DFT results

monoclinic C2H8NO2P in P21/c, #14 by r2SCAN+rVV10 -> electron mass (at 25° from [10−1]) 0.57 m_e, electron mass (along b) 0.98 m_e, electron mass (at 17° from [101]) 1.7 m_e